DFT results

- monoclinic GeSi$_3$ (space group No. 6), As-for-Ge substitution (AsGe) (next to 4 Si), 1/8 substitution: DFT-HSE06 calculated largest energy gap near the Fermi level 0.254 eV, calculated ε(lowest unoccupied) − ε(highest occupied) 0.000 eV
- LaGeSi (space group I-4m2): DFT-r2SCAN mean atomic volume 23.0 Å3/atom
- tetragonal La-Sc-Al compound LaSc$_4$Al$_5$ (space group No. 123): DFT-r2SCAN Re(ε) at 633 nm -2.5, imaginary permittivity ε″ at 633 nm 27
- orthorhombic ScTi$_3$N$_4$ (scandium titanium nitride) (space group No. 65): DFT-r2SCAN N_3d(E$_F$) of Sc in states/(eV·Sc atom) 0.23, N_3d(E$_F$) of Ti in states/(eV·Ti atom) 0.79, N_2p(E$_F$) of N in states/(eV·N atom) 0.095
- Rb2Pt3US6 (space group Fmmm): DFT-r2SCAN effective mass of electrons along the crystallographic a axis 1.2 mₑ, electron effective mass along c 1.5 mₑ
- C7H10CoN2O11 (space group P-1): r2SCAN+U+rVV10 elastic modulus c$_{24}$ -7.2 GPa, elastic modulus c$_{25}$ -3.4 GPa, elastic modulus c$_{26}$ 10.6 GPa, elastic modulus c$_{34}$ -0.4 GPa, elastic modulus c$_{35}$ -0.8 GPa, elastic modulus c$_{36}$ 3.4 GPa
- cubic Zr$_3$PbO$_4$F$_6$ (space group No. 225), for T = 300 K: DFT-r2SCAN force from third-order IFCs as % of that from second-order IFCs at classical thermal displacements 13, four-phonon percentage of the total scattering rate of heat-carrying phonons 8, percent of lattice heat conduction due to interband phonon tunneling 20
- SrCaMgAsP (space group Cmc21): r2SCAN+rVV10 and r2SCAN wavenumber of the most intense infrared band 342 cm-1, absolute infrared intensity of the most intense band 369 km/mol, total integrated IR intensity 2103 km/mol, largest ω$_{LO}$ among the polar modes 376 cm-1
- film of Y$_3$Si$_5$ on InGaP$_2$ (001): DFT-r2SCAN interface energy per unit area -0.41 J m⁻²
- La2Pt6Ge (space group C2/m): DFT-r2SCAN bare Drude plasma energy 3.44 eV, minimum unscreened ħω_p over polarizations 3.12 eV, energy of the lowest-lying plasmon 12.52 eV, −Re(ε)/Im(ε) at a wavelength of 633 nm 0.07, absorptance averaged over the solar spectrum in the opaque limit 44 %, daylight transmission at 10 nm thickness 23 %
- monoclinic AsP (space group No. 12): r2SCAN+rVV10 σ$_{abs}$/V for a small spherical nanoparticle in water at λ = 400–700 nm 3.5 μm²/μm³, σ$_{abs}$/V for a small spherical nanoparticle in water at λ = 700–1350 nm 0.15 μm²/μm³
- orthorhombic Ni-Bi compound Ni$_3$Bi$_2$ (space group No. 72): DFT-r2SCAN mean net atomic charge of Ni from Bader analysis -0.16 e, mean net atomic charge of Bi from Bader analysis 0.24 e